DFT results

We ran Boltzmann equation in r2SCAN on SrY2O4 in Pnma, orthorhombic (temperature: 700) and found that its r2SCAN BTE lattice thermal conductivity at 700 K, averaged over x, y and z is 2.05 W m-1 K-1, its smallest eigenvalue of the κL tensor at 700 K (r2SCAN-BTE) is 1.52 W m-1 K-1, its ratio of maximum to minimum directional lattice thermal conductivity at 700 K from the Boltzmann transport equation with the r2SCAN functional is 1.98, its mean relative phonon linewidth at 700 K (BTE, r2SCAN) is 6.84 % and its off-diagonal share of the lattice thermal conductivity at 700 K from r2SCAN Boltzmann transport is 31.41 %.